First-principles data

compound, space group, system, method, result
Ta4C3N, Pm-3m, "neutral N vacancy, N-rich", r²SCAN, formation energy 1.60 eV
HgVO3, P-1, -, r2SCAN+rVV10, formation energy -1.91 eV per atom